We ran r2SCAN+U+rVV10 shifted to the HSE06 gap on NaWCl6 (C2/c) and found that its index of refraction for b-polarized light (589 nm) is 2.35, its index of refraction at 589 nm for light polarized 10° from the c-axis is 2.39 and its n (λ = 589 nm, E nearly ⊥ bc) is 2.61.
When Cr4Te5 (I4/m) is calculated with r²SCAN, the maximum on-site magnetic moment is 3.55 Bohr magnetons, the saturation magnetization is 0.72 T, the absolute DOS spin polarization at EF is 100 % and the energy of the lowest non-ferromagnetic order relative to the ferromagnetic state is 64 meV per magnetic atom.